Simulation summary

Boltzmann equation in PET-MAD, on a structure that the potential relaxed and DFT didn't run on Y₂W₃O₁₂ (I4₁/a), temperature: 300 finished: isotropic average of the lattice thermal conductivity κl at 300 K from MLP-based BTE calculations = 1.60 W/m-K, orientation-averaged phonon thermal conductivity at 300 K excluding phonon-isotope scattering (BTE with MLIP force constants) = 1.60 W/m-K, mean ratio of phonon linewidth to phonon frequency at 300 K from the Boltzmann equation with MLIP force constants = 3.63 %, off-diagonal fraction κOD/κL at 300 K (phonon Boltzmann transport, MLFF) = 30.10 %, proportion of heat-carrying phonon scattering due to 4-phonon interactions at 300 K (Peierls-Boltzmann equation, machine-learning force field) = 6.4 %, phonon mean-free-path at a normalised accumulated thermal conductivity of 0.5 at 300 K (Peierls–Boltzmann equation, ML interatomic potential) = 4.4 nm
Boltzmann equation in PET-MAD, on a structure that the potential relaxed and DFT didn't run on BaPtO3 (P63cm), temperature: 300 finished: isotropic average of the lattice thermal conductivity κl at 300 K from MLP-based BTE calculations = 10.21 W/m-K, highest principal lattice thermal conductivity at 300 K from the Peierls–Boltzmann equation with a machine-learned force field = 26.11 W/m-K, lowest principal lattice thermal conductivity (LTC) at 300 K from a phonon BTE calculation with a machine learning potential (MLP) = 2.26 W/m-K, lattice thermal conductivity anisotropy ratio κ_max/κ_min at 300 K (BTE, machine-learned potential) = 11.57, orientation-averaged phonon thermal conductivity at 300 K excluding phonon-isotope scattering (BTE with MLIP force constants) = 10.55 W/m-K, mean ratio of phonon linewidth to phonon frequency at 300 K from the Boltzmann equation with MLIP force constants = 1.13 %
Boltzmann equation in PET-MAD, on a structure that the potential relaxed and DFT didn't run on LuAsO4 (I41/amd), temperature: 300 finished: isotropic average of the lattice thermal conductivity κl at 300 K from MLP-based BTE calculations = 9.48 W/m-K, highest principal lattice thermal conductivity at 300 K from the Peierls–Boltzmann equation with a machine-learned force field = 12.11 W/m-K, lowest principal lattice thermal conductivity (LTC) at 300 K from a phonon BTE calculation with a machine learning potential (MLP) = 8.17 W/m-K, lattice thermal conductivity anisotropy ratio κ_max/κ_min at 300 K (BTE, machine-learned potential) = 1.48, orientation-averaged phonon thermal conductivity at 300 K excluding phonon-isotope scattering (BTE with MLIP force constants) = 9.50 W/m-K, mean ratio of phonon linewidth to phonon frequency at 300 K from the Boltzmann equation with MLIP force constants = 1.44 %
Boltzmann equation in PET-OMat, on a structure that the potential relaxed and DFT didn't run on Ni₄AsPO₈F₂ (P2₁/c), temperature: 300 finished: isotropic average of the lattice thermal conductivity κl at 300 K from MLP-based BTE calculations = 3.00 W/m-K, highest principal lattice thermal conductivity at 300 K from the Peierls–Boltzmann equation with a machine-learned force field = 3.28 W/m-K, lowest principal lattice thermal conductivity (LTC) at 300 K from a phonon BTE calculation with a machine learning potential (MLP) = 2.60 W/m-K, lattice thermal conductivity anisotropy ratio κ_max/κ_min at 300 K (BTE, machine-learned potential) = 1.26, orientation-averaged phonon thermal conductivity at 300 K excluding phonon-isotope scattering (BTE with MLIP force constants) = 3.01 W/m-K, mean ratio of phonon linewidth to phonon frequency at 300 K from the Boltzmann equation with MLIP force constants = 2.30 %